Computed values

We ran r²SCAN on Nb5W4Al (space group P4/mmm) and found that its energy above hull is 62 meV/atom, its cohesive energy is 6.85 eV/atom, its states at Fermi level is 0.43 per eV per atom, its unenhanced Sommerfeld coefficient is 10.1 mJ/(mol K²), its density is 12.1 g/cm³ and its formation energy with spin-orbit coupling is -0.073 eV/atom.